DFT results

According to GGA-PBE, cubic NiMnP in F$\bar{4}$3m, No. 216 has a D$_{calc}$ of 5.88 g cm⁻³, a decomposition energy (negative if stable) of 261 meV/atom, a cohesive energy of 4.34 eV per atom and a N(E$_F$) of 0.29 per eV per atom.

At the r²SCAN level, Sc3GeC in Pm-3m shows a D$_{calc}$ of 4.18 g cm⁻³, a decomposition energy (negative if stable) of -62 meV/atom, a cohesive energy of 5.57 eV per atom and a N(E$_F$) of 0.47 per eV per atom.